First-principles data

According to r2SCANh, SrSnTe$_{2}$ [No. 164] has a cell volume V of 420.5 Å³ and a number of formula units Z of 3.
At the r2SCAN+rVV10 level, CoF2 [Fm-3m] shows a conventional cell volume of 121.0 Å³ and a number of atoms in the cell of 12.
According to r²SCAN, GeSn$_{7}$ [No. 215] has a unit cell volume of 269.4 Å³ and a number of formula units Z of 1.
At the GGA-PBEsol level, zinc-blende SiGe shows a cell volume V of 171.6 Å³ and a number of atoms in the cell of 8.
According to HSEsol, LiPd$_{2}$Zn [No. 225] has a cell volume V of 210.2 Å³, a number of atoms in the cell of 16 and a volume per atom of 13.13 Å³.
According to GFN1-xTB (tight binding), GaAl5As6 [Cm] has a unit cell volume (Z = 2) of 529.2 Å³.
According to GGA-PBE, Pt$_{2}$Ni$_{2}$SiGe$_{3}$ [No. 6] has a conventional cell volume of 121.0 Å³ and a number of formula units Z of 1.
At the r2SCAN+U+rVV10 level, C$_{12}$H$_{20}$N$_{2}$NiO$_{12}$ [No. 2] shows a conventional cell volume (47 atoms) of 392.0 Å³.
At the r²SCAN level, Fe$_{2}$NiH [No. 139] shows a unit cell volume of 73.12 Å³, a number of formula units Z of 2 and a volume per atom of 9.140 Å³.
According to r2SCAN+U, Mn$_{2}$TiO$_{4}$ [No. 160] has a cell volume (hexagonal axes) of 491.8 Å³ and a number of formula units Z of 6.
At the r2SCAN+SOC level, Ga$_{3}$BNAs$_{3}$ [No. 8] shows a unit cell volume of 281.4 Å³ and a number of formula units Z of 2.
At the BLYP level, NiGeC [F-43m] shows a conventional cell volume of 156.6 Å³ and a number of formula units Z of 4.
According to HISS, Zn2ZrN2 [P-3m1] has a unit cell volume of 63.10 Å³, a number of atoms in the cell of 5 and a volume per atom of 12.62 Å³.
At the AM05 level, Ba$_{3}$MgO$_{4}$ [No. 194] shows a cell volume of 295.2 Å³, a number of formula units Z of 2 and a volume per atom of 18.45 Å³.
According to r2SCAN+D3(BJ), Al$_{5}$PAs$_{4}$ [No. 119] has a volume of the unit cell of 441.4 Å³ and a number of formula units Z of 2.
At the r2SCAN+rVV10 level, Ga$_{3}$Al$_{2}$P$_{4}$Sb [No. 44] shows a unit cell volume (20 atoms) of 435.4 Å³.
At the MACE-MPA-0+D3(BJ) (machine-learned potential) level, YLuZn2P2O2 [P2/m] shows a unit cell volume of 255.5 Å³ and a number of formula units Z of 2.
At the HSE level, CuNiTe$_{2}$O$_{8}$ [No. 14] shows a volume of the conventional unit cell of 265.0 Å³ and a number of atoms in the cell of 24.
At the HSE level, Zr4GaSiC2 [P-6m2] shows a conventional cell volume of 131.6 Å³ and a number of formula units Z of 1.
According to r²SCAN, Rh$_{4}$InSn$_{3}$ [No. 146] has a conventional cell volume (hexagonal axes, Z = 3) of 410.4 Å³.
At the GGA-PBEsol level, MgAg2SiSe4 [I-42m] shows a conventional cell volume (Z = 2) of 393.9 Å³.
According to r2SCAN+U+rVV10, cubic CsMnF$_{3}$ has a cell volume V of 79.95 Å³, a number of atoms in the cell of 5 and a volume per atom of 15.99 Å³.
According to r²SCAN, La$_{3}$Cu$_{4}$Zn$_{7}$ [No. 12] has a unit-cell volume (28 atoms) of 512.1 Å³ and a volume per atom of 18.29 Å³.
According to GGA-PBE, In$_{3}$GaSb$_{4}$ [No. 25] has a cell volume of 282.0 Å³ and a number of formula units Z of 1.